Crystal  Space group  Method  Remark  Result
monoclinic La3Fe2RuCo6  No. 12  HSE12  another spin order may be lower  net moment per formula unit 15.64 μB
tetragonal Ni5Ir4  No. 139  r2SCAN  -  magnetic moment 4.09 μB/formula unit
triclinic CuWO4  No. 2  r2SCAN+U  the magnetic order is undecided  magnetic moment 1.00 μB/formula unit
monoclinic AgPt2SeS2  No. 12  r2SCAN+rVV10  -  net magnetic moment 0.00 μB/formula unit
Cd3GaSb3  Pca21  r2SCAN+rVV10  -  total spin moment 0.00 μB/formula unit
KLa2TaO6  P21/c  PBE  -  magnetic moment per formula unit 0.00 μB
monoclinic VP2O7  No. 4  PBE+U  -  total magnetic moment 1.0 μB/formula unit
monoclinic InAlS3  No. 9  HSE06+D3  -  total spin moment 0.00 μB per formula unit
tetragonal ScMnSi  No. 129  HSE06  other calculations of this phase find no net moment  magnetic moment 3.06 μB/formula unit
orthorhombic LiFeSe2  No. 33  r2SCAN+rVV10  -  magnetic moment per formula unit 0.00 μB
cubic NbCoRuIn  No. 216  r2SCAN  -  magnetic moment 0.00 μB/formula unit
AuGeTe3  R3m  r2SCAN+D4  -  magnetic moment 0.00 μB/formula unit
orthorhombic VMn3Pd2  No. 65  r2SCAN  -  magnetic moment 9.5 μB/formula unit
tetragonal Ga2GeTe  No. 122  HSE06+D3  -  total magnetic moment 0.00 μB per formula unit
Mg2CuF8  C2/m  r2SCAN  another spin order may be lower  total spin moment 1.00 μB per formula unit
NiTa4N3  P63/mmc  r2SCAN  -  total magnetic moment per formula unit 0.00 μB
CdFeOS  R3m  optB88-vdW  another spin order may be lower  magnetic moment 3.74 μB/formula unit
orthorhombic La2CoO5  No. 62  r2SCAN+U  -  net magnetic moment 0.00 μB per formula unit
rhombohedral LiFe6Ga4  No. 166  r2SCAN  another spin order may be lower  magnetic moment per formula unit 13.23 μB
Na6HgTe3  P4/nmm  r2SCAN+rVV10  -  net magnetic moment 0.00 μB per formula unit
orthorhombic MnNi5AlGa  No. 42  MGGAC  another spin order may be lower  total spin moment 5.65 μB per formula unit
Li2ZrI6  P42/mnm  HSEsol  -  magnetic moment 0.00 μB/formula unit
FeGa2O4  I41/amd  r2SCAN+U+rVV10  -  total spin moment 0.00 μB per formula unit
LuScAl2O6  P21/m  r2SCAN  -  magnetic moment per formula unit 0.00 μB